Calculated properties

rVV10 run on α-cobaltous iodide in P-3m1 finished: Co spin moment = 1.34 μ_B